[HSE06 hybrid DFT] Pb3Se2Te (space group No. 12): cell volume (Z = 2) = 373.4 Å³
[PET-OMAD-S+D3(BJ) (machine-learned potential)] CdZn2Te3 (space group No. 20): cell volume V (24 atoms) = 692.3 Å³
[optB88-vdW] SnS2 (space group No. 205): cell volume V (Z = 4) = 268.5 Å³, volume per atom = 22.37 Å³
[vdW-DF3-opt2] BiNiO3 (space group No. 161): volume of the unit cell (hexagonal axes) = 339.5 Å³, number of formula units Z = 6
[r2SCAN meta-GGA] La2MnCo2 (space group Immm): volume of the conventional unit cell = 206.6 Å³, number of atoms in the cell = 10
[r2SCAN meta-GGA] Sr2Pt4ZnGe3 (space group No. 115): unit cell volume (Z = 1) = 196.1 Å³
[DFT (PBEsol)] Ag3PS4 (space group No. 31): conventional cell volume (16 atoms) = 330.3 Å³
[r2SCAN meta-GGA] LaCu3 (space group No. 63): unit cell volume (Z = 4) = 281.0 Å³